Computed values

crystal & symmetry & method & remark & magnetic moment [μB/formula unit] \\
\hline
orthorhombic intermetallic Mn3Al4 & Immm & DFT (r2SCAN) & the magnetic order is undecided & 0.00 \\
orthorhombic intermetallic HfTaMo & Imma & DFT-PBEsol & - & 0.00 \\